Simulation summary

We ran PET-MAD-S 1.6 (machine-learned potential) on Ge substituting for Ga (6-fold site) in Ga3Te4 [I41/amd] (1 in 12) and found that its substitutional energy is 0.59 eV.
When delafossite copper indium oxide (at 3 GPa) is calculated with DFT (PBE), the computed energy gap is 0.48 eV.
When ScNiGe [Pnma] is calculated with DFT (r2SCAN), the volume is 15.4 Å³/atom.
We ran r2SCAN+rVV10 on LaCo2B2 [I4/mmm] and found that its volume is 13.1 Å³/atom.